DFT results

La2CuZnO6 (space group R-3) was studied in r2SCAN (remark: metallic, and in good metals electrons carry most of the heat), where its longitudinal sound velocity v_L equals 5.76 km/s, its sound velocity v_T (shear mode) equals 2.73 km/s, its average speed of sound equals 3.07 km/s, its Debye temperature (Θ_D) equals 402 K and its minimum lattice thermal conductivity κ_min equals 1.2 W/m-K.